## Fr2MoCl6 in Fm-3m
r2SCAN+U+rVV10 results
E$_{hull}$: 0.0 meV per atom
ρ$_{calc}$: 4.52 g cm⁻³
E$_{form}$ (SOC): -1.724 eV per atom

## FeH$_{10}$O$_{16}$P$_4$ in No. 2
r2SCAN+U+rVV10 results
average iron spin moment with its induced spin polarisation included: 4 μB

## Cu6OF11 in P1
DFT (r2SCAN) results
O magnetic moment: 0.39 μB

## GaNi$_4$Sn$_3$Y$_2$ in No. 115
DFT (r2SCAN) results
ħω_p (intraband, unscreened): 4.49 eV
smallest principal value of unscreened ħω_p: 3.53 eV
lowest bulk plasmon energy: 14.82 eV
LSPR quality factor −ε′/ε″ (λ = 633 nm): 0.23
solar absorptance of an opaque sample: 42 %
fraction of daylight transmitted by a 10-nm-thick film: 38 %